Calculated properties

Fe2PtNi (space group I4/mmm), (100) surface, 3.6 Å film
functional: DFT (r2SCAN)
D(E) averaged from about 0.2 eV below to about 0.2 eV above E_F: 0.835 states/eV per atom
spin polarisation in the vicinity of the Fermi level: -58.80 %
maximum atom-resolved spin moment: 3.328 μB

Li3Tl (space group Fm-3m, no. 225)
functional: WC
D(E) averaged from about 0.2 eV below to about 0.2 eV above E_F: 0.381 states/eV per atom
average electron speed at the Fermi level: 8.717 10⁵ m/s
polycrystalline shear modulus in the Voigt-Reuss-Hill approximation: 16.30 GPa
Hill Young's modulus E_H: 40.66 GPa
elastic stiffness c11: 34.94 GPa
elastic stiffness c12: 22.72 GPa

Pt3Te2 (space group R32), +1.5% biaxial strain in the (11-20) plane
functional: DFT (PBEsol)
D(E) averaged from about 0.2 eV below to about 0.2 eV above E_F: 0.314 states/eV per atom
elastic strain energy: 4.588 meV per atom
average in-plane stress (tensile positive): 2.355 GPa

Nb7Pt (space group I4/mmm)
functional: DFT (r2SCAN)
D(E) averaged from about 0.2 eV below to about 0.2 eV above E_F: 0.738 states/eV per atom

AuZn2Ge (space group P63/mmc, no. 194)
functional: hybrid DFT (HSE06)
D(E) averaged from about 0.2 eV below to about 0.2 eV above E_F: 0.398 states/eV per atom

Sc3CoPt2 (space group P4/mmm, no. 123)
functional: DFT-LDA
D(E) averaged from about 0.2 eV below to about 0.2 eV above E_F: 0.652 states/eV per atom
spin polarisation in the vicinity of the Fermi level: -2.31 %
maximum atom-resolved spin moment: 0.136 μB

InGaPSb (space group R3m)
functional: hybrid DFT (HSE06)
D(E) averaged from about 0.2 eV below to about 0.2 eV above E_F: 0.059 states/eV per atom

AuInSn (space group C2/m, no. 12)
functional: DFT (PBEsol)
D(E) averaged from about 0.2 eV below to about 0.2 eV above E_F: 0.437 states/eV per atom

TiCo3Al2 (space group P4/mmm, no. 123)
functional: DFT (PBEsol)
D(E) averaged from about 0.2 eV below to about 0.2 eV above E_F: 0.606 states/eV per atom
spin polarisation in the vicinity of the Fermi level: 18.10 %
maximum atom-resolved spin moment: 0.377 μB
polycrystalline shear modulus in the Voigt-Reuss-Hill approximation: 87.51 GPa
Hill Young's modulus E_H: 227.3 GPa
elastic stiffness c11: 257.0 GPa

SrAgP (space group P-6m2, no. 187)
functional: DFT (r2SCAN)
D(E) averaged from about 0.2 eV below to about 0.2 eV above E_F: 0.123 states/eV per atom

NbCu3 (space group P4/mmm, no. 123)
functional: LDA+SOC
D(E) averaged from about 0.2 eV below to about 0.2 eV above E_F: 0.534 states/eV per atom
average electron speed at the Fermi level: 5.185 10⁵ m/s

Y2Ni4AlGe3 (space group P-4m2)
functional: hybrid DFT (HSE06)
D(E) averaged from about 0.2 eV below to about 0.2 eV above E_F: 0.437 states/eV per atom

Y2AsTe (space group R3m, no. 160)
functional: PBEsol+SOC
D(E) averaged from about 0.2 eV below to about 0.2 eV above E_F: 0.523 states/eV per atom
average electron speed at the Fermi level: 3.754 10⁵ m/s

RbAgAsCl6 (space group C2, no. 5), in the unit cell of KAgAsCl6
functional: DFT (r2SCAN)
remark: doubtful: the average over energy may be far from the value at the Fermi level itself, and can even change the other way
D(E) averaged from about 0.2 eV below to about 0.2 eV above E_F: 0.555 states/eV per atom

CaLa2Zn (space group P4/mmm, no. 123), biaxially strained by +1.6% in the (100) plane
functional: MS-PBEl
D(E) averaged from about 0.2 eV below to about 0.2 eV above E_F: 1.081 states/eV per atom
average electron speed at the Fermi level: 2.504 10⁵ m/s
elastic strain energy: 1.974 meV per atom
average in-plane stress (tensile positive): 0.627 GPa

V4AuSiC2 (space group P-6m2, no. 187)
functional: HISS
D(E) averaged from about 0.2 eV below to about 0.2 eV above E_F: 0.304 states/eV per atom